First-principles data

r2SCAN+DMFT at 600 K, paramagnetic run on monoclinic La₂AgO₄ (space group P2₁/c), double counting: following, bands: r2scan, kelvin: 600 finished: paramagnet's largest lasting local moment along one axis by DMFT = 0.42 μB, largest instantaneous local moment along one axis by DMFT = 0.69 μB